DFT results

Calculations on SrCo3Ge2 [P63/mmc] with DFT-r2SCAN yield a magnitude of the Ge quadrupole coupling constant of 12.0 MHz and a maximum germanium nuclear quadrupole resonance (NQR) frequency of 2.00 MHz.
Calculations on La2Ni4ZnSn3 [P-4m2] with DFT-r2SCAN yield a magnitude of the Zn quadrupole coupling constant of 10.3 MHz and a maximum zinc nuclear quadrupole resonance (NQR) frequency of 3.09 MHz.
With r2SCAN+U, we obtain for CsLiUCl5 [C2/c] a magnitude of the Li quadrupole coupling constant of 0.020 MHz and a maximum lithium nuclear quadrupole resonance (NQR) frequency of 0.011 MHz.
Calculations on ZrRuB4 [Pbam] with DFT-r2SCAN yield a magnitude of the Ru quadrupole coupling constant of 9.42 MHz and a maximum ruthenium nuclear quadrupole resonance (NQR) frequency of 2.80 MHz.
Calculations on Y3MgNi [P21/m] with DFT-r2SCAN yield a magnitude of the Ni quadrupole coupling constant of 34.3 MHz and a maximum nickel nuclear quadrupole resonance (NQR) frequency of 18.1 MHz.
With DFT-r2SCAN, we obtain for MnFe6Co2 [C2/m] a magnitude of the Co quadrupole coupling constant of 14.1 MHz and a maximum cobalt nuclear quadrupole resonance (NQR) frequency of 2.98 MHz.
With DFT-r2SCAN, we obtain for ScHfTi [P-6m2] a magnitude of the Hf quadrupole coupling constant of 1224 MHz, a maximum hafnium nuclear quadrupole resonance (NQR) frequency of 262 MHz, an EFG V_zz (Ti) of -2.48 ×10²¹ V/m², an EFG asymmetry (Ti) of 0.00, a magnitude of the Ti quadrupole coupling constant of 14.8 MHz and a maximum titanium nuclear quadrupole resonance (NQR) frequency of 3.17 MHz.
With DFT-r2SCAN, we obtain for Hf2Nb2Rh [I4/mmm] a magnitude of the Nb quadrupole coupling constant of 50.5 MHz, a maximum niobium nuclear quadrupole resonance (NQR) frequency of 8.41 MHz, an EFG V_zz (Rh) of -6.08 ×10²¹ V/m² and an EFG asymmetry (Rh) of 0.00.
Calculations on Ti4SbAs2P [P-3m1] with DFT-r2SCAN yield a magnitude of the As quadrupole coupling constant of 9.42 MHz, a maximum arsenic nuclear quadrupole resonance (NQR) frequency of 4.71 MHz, an EFG V_zz (P) of 0.91 ×10²¹ V/m² and an EFG asymmetry (P) of 0.00.
Calculations on C18H18INOS [P-1] with r2SCAN+rVV10 yield a magnitude of the N quadrupole coupling constant of 2.67 MHz, a maximum nitrogen nuclear quadrupole resonance (NQR) frequency of 2.13 MHz, an EFG V_zz (S) of 18.0 ×10²¹ V/m², an EFG asymmetry (S) of 0.80, a magnitude of the S quadrupole coupling constant of 30.2 MHz and a maximum sulfur nuclear quadrupole resonance (NQR) frequency of 16.6 MHz.
Calculations on Ba2SrMg2In2 [R-3m] with DFT-r2SCAN yield a magnitude of the Sr quadrupole coupling constant of 10.1 MHz, a maximum strontium nuclear quadrupole resonance (NQR) frequency of 1.68 MHz, an EFG V_zz (Mg) of 1.99 ×10²¹ V/m², an EFG asymmetry (Mg) of 0.00, a magnitude of the Mg quadrupole coupling constant of 9.58 MHz and a maximum magnesium nuclear quadrupole resonance (NQR) frequency of 2.87 MHz.
With r2SCAN+rVV10, we obtain for (BrF4)(AsF6) [P-1] a magnitude of the Br quadrupole coupling constant of 208 MHz and a maximum bromine nuclear quadrupole resonance (NQR) frequency of 108 MHz.
With r2SCAN+U, we obtain for CuMg30ZnO32 [P4/mmm] a magnitude of the Zn quadrupole coupling constant of 12.6 MHz and a maximum zinc nuclear quadrupole resonance (NQR) frequency of 3.79 MHz.
With DFT-r2SCAN, we obtain for MgPdSn2 [Cmcm] a magnitude of the Pd quadrupole coupling constant of 17.7 MHz, a maximum palladium nuclear quadrupole resonance (NQR) frequency of 4.94 MHz, an EFG V_zz (Sn) of 6.88 ×10²¹ V/m² and an EFG asymmetry (Sn) of 0.08.
Calculations on NiCoCrO4 [P4122] with r2SCAN+U yield a magnitude of the Co quadrupole coupling constant of 153 MHz, a maximum cobalt nuclear quadrupole resonance (NQR) frequency of 32.4 MHz, an EFG V_zz (Cr) of -0.77 ×10²¹ V/m², an EFG asymmetry (Cr) of 0.82, a magnitude of the Cr quadrupole coupling constant of 2.79 MHz and a maximum chromium nuclear quadrupole resonance (NQR) frequency of 1.54 MHz.
With DFT-r2SCAN, we obtain for MgCoGe [P4/nmm] a magnitude of the Co quadrupole coupling constant of 23.6 MHz, a maximum cobalt nuclear quadrupole resonance (NQR) frequency of 5.05 MHz, an EFG V_zz (Ge) of -1.81 ×10²¹ V/m², an EFG asymmetry (Ge) of 0.00, a magnitude of the Ge quadrupole coupling constant of 8.57 MHz and a maximum germanium nuclear quadrupole resonance (NQR) frequency of 1.43 MHz.